formula  symmetry  method  volume [Å³/atom]
hexagonal ScTl3C3  P63/mmc, hexagonal  PET-OMat-S (machine-learned potential)  17.4